Simulation summary

At the a hydrogen-like model (on r2SCAN+rVV10's band mass) level, interstitial Mg in BiIn3S4 (Cc) (remark: a hydrogen-like estimate) shows a position of the defect's donor level below E_CBM of 0.01 eV and an ionisation energy of the defect's deepest level with respect to the closer band edge of 0.04 eV.